[r2SCAN+rVV10] GaLiH4 [No. 13]: volume of the unit cell (Z = 2) = 129.1 Å³
[PET-OMat-S (machine-learned potential)] Ir2Pt2GeSi [P3m1]: volume of the unit cell = 94.33 Å³, number of formula units Z = 1
[r2SCAN] Mg2SnGeN4 [Pmn21]: conventional cell volume = 203.8 Å³, number of formula units Z = 2
[PBEsol] ZrInY2N2 [No. 194]: unit cell volume = 206.6 Å³, number of atoms in the cell = 12
[r2SCAN+D4] BiSbI4Cl2 [No. 12]: unit cell volume (Z = 2) = 631.7 Å³
[r2SCAN] Ge2Bi2S5 [Cm]: volume of the unit cell (Z = 2) = 457.5 Å³
[r2SCAN+rVV10] Hf6C5As2 [R-3m]: unit-cell volume (hexagonal axes, Z = 3) = 575.6 Å³, volume per atom = 14.76 Å³
[r2SCAN] Rh6MgB4 [No. 187]: volume of the unit cell (11 atoms) = 122.9 Å³